compound, symmetry, functional, enthalpy of formation [eV per atom]
BaSr2LaSe4 (barium strontium lanthanum selenide), P2/m, r²SCAN+rVV10, -2.31